DFT results

## Ag₂SiF₇ (space group C2/c, monoclinic)
r2SCAN+rVV10 results
hole mass 20° off [101]: 2.8 m_0
hole mass 8° off [101̄]: 11 m_0
hole effective mass along [010]: 12 m_0

## fluorite CaF₂, complex formed by a sodium substitutional on calcium and a vacancy on the fluorine sublattice
HSE06 hybrid DFT results
binding energy of the complex (energy released on pairing) for (Na_Ca–V_F)¹⁺ formed from Na_Ca⁰ + V_F¹⁺: 0.22 eV
binding energy of the complex (energy released on pairing) for (Na_Ca–V_F)⁰ formed from Na_Ca¹⁻ + V_F¹⁺: 0.70 eV
binding energy of the complex (energy released on pairing) for (Na_Ca–V_F)¹⁻ formed from Na_Ca¹⁻ + V_F⁰: 0.04 eV
binding energy of the complex (energy released on pairing) for (Na_Ca–V_F)²⁻ formed from Na_Ca¹⁻ + V_F¹⁻: -0.66 eV

## WFe₁₅P₆₄ (space group P1, triclinic)
r2SCAN meta-GGA results
bulk modulus K: 145 GPa

## Fr₂PoCl₆ (space group Fm3̄m, cubic)
r2SCAN+rVV10 results
electron DOS mass mde: 1.8 m_0
effective density of states at the conduction band edge at 300 K: 6.1e+19 cm⁻³
energy separation between the two lowest conduction bands: 0.63 eV
valence-band hole effective mass: 2.7 m_0
hole DOS mass mdh: 9.0 m_0
effective density of states at the valence band edge at 300 K: 6.8e+20 cm⁻³

## CaZn2N2 (space group P-3m1), at 300 K
r2SCAN meta-GGA results
phonon thermal conductivity along the a axis: 10 W m-1 K-1
κL along b: 10 W m-1 K-1
κL,c: 8.2 W m-1 K-1

## FePt₄Zn (space group P4/mmm, tetragonal), (001)-plane biaxial strain: -1.5%
PBEsol+DMFT results
largest local d moment surviving at long times in the paramagnet: 2.583 μB
maximum instantaneous local moment of a d shell: 2.815 μB

## C16H8F4N2 (space group C2/c)
HSE06 hybrid DFT results
calculated Eg: 4.13 eV

## W₃MoS₄Se₂Te₂ (space group P3m1, trigonal), arsenic substitutional on sulfur (site 4 of 4), 1 out of 16
DFT (PBEsol) results
remark: doubtful: it includes the strain energy of another functional's geometry
substitution energy E_sub: 1.67 eV